crystal  space group  theory  plasma frequency [eV]  rms Fermi velocity [×10⁵ m/s]  resistivity times mean free path [×10⁻¹⁶ Ω m²]  lowest plasma frequency [eV]  highest plasma frequency [eV]  resistivity times mean free path along best axis [×10⁻¹⁶ Ω m²]
La3GeN  P4/mbm  r2SCAN+rVV10  3.11  4.04  21.7  2.92  3.46  17.4